Calculated properties

When monoclinic SrIBr₂ (C2/m) is calculated with derived from diffusion Monte Carlo on cohesion (with LDA's fixed nodes) and from the RPA on formation and cohesion (on r2SCAN's orbitals), the RPA underbinding in the cohesive energy is 0.25 eV per atom.

When rhombohedral Al₂CS (R3̄m) is calculated with derived from diffusion Monte Carlo on cohesion (with LDA's fixed nodes) and from the RPA on formation and cohesion (on r2SCAN's orbitals), the RPA underbinding in the cohesive energy is 0.27 eV per atom.

We ran derived from diffusion Monte Carlo on cohesion (with LDA's fixed nodes) and from the RPA on formation and cohesion (on r2SCAN's orbitals) on Si3B22C4 (Cm) and found that its RPA underbinding in the cohesive energy is 0.39 eV per atom.

When pyrite-type MgSe₂ is calculated with derived from diffusion Monte Carlo on cohesion (with LDA's fixed nodes) and from the RPA on formation and cohesion (on r2SCAN's orbitals), the RPA underbinding in the cohesive energy is 0.13 eV per atom.